compound & space group & case & theory & theoretical largest spacing between adjacent energy levels near the Fermi level [eV] & theoretical energy gap between occupied and unoccupied states [eV] \\
\hline
Rb$_2$NaTlF$_6$ & Fm$\bar{3}$m & In atom occupying a Tl lattice site ($\mathrm{In_{Tl}}$), substituted fraction x = 1/4 & DFT (PBEsol) & 3.875 & 3.875 \\